Calculated properties

| Compound | Functional | Remark | Computed bandgap (slab calculation) [eV] |
|---|---|---|---|
| amorphous SiO2/largely crystalline HfO2 with a layer of Na-Tb oxide containing 75% Na and 25% Tb | r2SCAN with HSE06's opening | a learned potential made the glass; 4f levels left out | 4.673 |
| amorphous SiO2/largely crystalline HfO2 with a layer of Zr-Lu oxide containing 75% Zr and 25% Lu | r2SCAN with HSE06's opening | a learned potential made the glass | 5.040 |
| SiO2(amorphous)/HfO2(largely crystalline) with a layer of AcO_x containing 3.6×10¹⁴ cations/cm² | r2SCAN with HSE06's opening | a learned potential made the glass; this method failed its lab check | 4.969 |